Simulation summary

Calculations on orthorhombic Ca2SnSe3 (space group Immm) with r2SCAN+rVV10 yield a ΔE_hull of 39 meV per atom, an E_coh per atom of 4.35 eV/atom, a crystal density of 4.57 g/cm^3 and a formation enthalpy with spin-orbit coupling of -1.673 eV/atom.
Calculations on Sr2Pt4CuAs3 (space group P-4m2) with DFT (r2SCAN) yield a N_4d(E_F) of Sr in states/(eV·Sr atom) of 0.30, a N_5d(E_F) of Pt in states/(eV·Pt atom) of 0.40, a N_3d(E_F) of Cu in states/(eV·Cu atom) of 0.13, a N_4s(E_F) of As in states/(eV·As atom) of 0.047 and a N_4p(E_F) of As in states/(eV·As atom) of 0.41.
With r2SCAN+rVV10, we obtain for P-31m Ta2N(10-10) on P3121 GaPO4(10-10) a minimum interfacial distance of 2.15 Å.
With r2SCAN+rVV10 with dielectric-dependent hybrid r2SCAN band edges, we obtain for a MgO(100)/InN(11-20) stack (remark: this method missed its lab check) a hole barrier from MgO into InN of -2.09 eV and an electron barrier from InN into MgO of 5.91 eV. In experiments on the interface of MgO with InN, the valence band offset is 1.59 eV (in size, MgO(111) on InN, photoemission) and the conduction band offset is 5.54 eV (in size, MgO(111) on InN, photoemission).
Calculations on hexagonal ZrCoAl (space group P-62m) with DFT (r2SCAN) yield an average imaginary part of the interband relative permittivity (800–2500 nm) of 26.
With DFT (r2SCAN), we obtain for orthorhombic CaMnOS (space group Cmc21) a root-mean-square displacement of Ca along one axis at 0 K of 0.050 Å, a root-mean-square displacement of Mn along one axis at 0 K of 0.049 Å, a root-mean-square displacement of O along one axis at 0 K of 0.059 Å and a root-mean-square displacement of S along one axis at 0 K of 0.053 Å.
With r2SCAN with HSE06 band edges, we obtain for AuGa2 on a β-Ga2O3(001) substrate (remark: this method failed its lab check) a Schottky barrier Φ_p of 3.45 eV.
With r2SCAN+U, we obtain for rhombohedral NaLiNi2F6 (space group R3) a magnetic ordering (Curie) temperature of 86 K, a magnetic transition temperature (MFA) of 124 K, a Curie-Weiss temperature θ_CW of -127 K and a bandwidth of spin-wave excitations of 32 meV.
Calculations on orthorhombic CaRh3Si2 (space group Imma) with DFT (r2SCAN) yield a resistivity–mean free path product along the worst axis of 50.2 ×10⁻¹⁶ Ω m².
Calculations on electrons in HfGeSe (space group P4/nmm) with HSE06 + spin-orbit coupling yield a Seebeck coefficient α for a doping density of 1e+18/cm³ at 900 K of 23 μV/K and a Seebeck coefficient α for a doping density of 1e+19/cm³ at 900 K of 21 μV/K.
Calculations on SiO2(100) (P41212) deposited on RbN3(112) with r2SCAN+rVV10 yield a minimum interfacial distance of 1.76 Å.
With r2SCAN + spin-orbit coupling, we obtain for electrons as charge carriers in tetragonal Sr4OF6 (space group P42/nmc) a Seebeck coefficient α for a doping density of 1e+18/cm³ at 600 K of -508 μV/K, a Seebeck coefficient α for a doping density of 1e+19/cm³ at 600 K of -312 μV/K and a Seebeck coefficient α for a doping density of 1e+20/cm³ at 600 K of -135 μV/K.
With DFT (r2SCAN), we obtain for orthorhombic Ni2ZrGe (space group Cmcm) a width of the hyperbolic region of 0.00 eV and an average imaginary part of the interband relative permittivity (800–2500 nm) of 30.
Calculations on La3YSb4 (space group Cmmm) with r2SCAN+rVV10 yield an incompressibility of 59 GPa.
With a dielectric-dependent hybrid + spin-orbit coupling, we obtain for LaGaO3/LaAl0.25Sc0.75O3, (001) orientation, at the in-plane lattice constant of LaGaO3 (remark: this method failed a lab check: barrier for electrons) an electron barrier from LaGaO3 into LaAl0.25Sc0.75O3 of 0.638 eV.
With DFT-PBEsol, we obtain for the point defect Zn_Fe (next to 6 Al and 2 Ga) in orthorhombic Fe4GaAl3 (space group Pmmm) (x_Zn = 12.5%) a unit-cell parameter a of 2.890 Å, a b-axis lattice constant of 4.036 Å, a cell parameter along the c axis of 8.078 Å, an average of the 8 shortest interatomic distances from the doping site of 2.534 Å and a change in cell volume per atom of 2.109 %.